Simulation summary

| Compound | Space group | Case | Method | Remark | Highest phonon wavenumber at q = 0 (without LO–TO splitting) [1/cm] |
|---|---|---|---|---|---|
| MgNa2SiSe4 | I-42m | on the lattice of MgAg2SiSe4 | r2SCAN meta-GGA | without LO-TO splitting | 441 |
| rhombohedral CdZnS2 | R3m, no. 160 | -2.4% uniaxial strain parallel to [0001] | DFT (PBEsol) | without LO-TO splitting | 333 |
| MnSeF | P3m1 | - | r2SCAN+rVV10 | has imaginary modes; without LO-TO splitting | 313 |
| orthorhombic Ti4NiAl7 | Immm, no. 71 | - | EAM (force field) | without LO-TO splitting | 302 |
| tetragonal TaTiZnGa | I-4m2, no. 119 | - | DFT (PBEsol) | without LO-TO splitting | 271 |
| monoclinic Ag2CuF4 | C2/m, no. 12 | - | r2SCAN meta-GGA | has imaginary modes; without LO-TO splitting | 594 |
| orthorhombic Tm2Ni2Al | Immm, no. 71 | - | r2SCAN meta-GGA | without LO-TO splitting | 315 |
| orthorhombic Ba2HgP2 | Cmc21, no. 36 | - | PET-OMAD-S (machine-learned potential) | without LO-TO splitting | 234 |
| trigonal Ti3MoAl2C2 | P3m1, no. 156 | - | HSE06 hybrid DFT | without LO-TO splitting | 693 |
| tetragonal SrPdAuAg | I-4m2, no. 119 | - | DFT (PBEsol) | without LO-TO splitting | 169 |
| tetragonal La3ZnIn2 | P4/mmm, no. 123 | (001) biaxial strain, ε = +2.25% | PET-MAD-S 1.6 (machine-learned potential) | without LO-TO splitting | 112 |
| ScCr2VO6 | R3 | - | r2SCAN+U | without LO-TO splitting | 671 |
| tetragonal YSc2InN4 | P4/mmm, no. 123 | (001) biaxial strain, ε = +1% | MACE-MPA-0 (machine-learned potential) | without LO-TO splitting | 490 |
| trigonal AgZnScF6 | P-31c, no. 163 | - | r2SCAN meta-GGA | without LO-TO splitting | 535 |
| orthorhombic EuF3 (europium(III) fluoride) | Pnma, no. 62 | - | r2SCAN meta-GGA | without LO-TO splitting | 479 |
| tetragonal Ba2Pb2As2O | I4/mmm, no. 139 | - | SOGGA | without LO-TO splitting | 213 |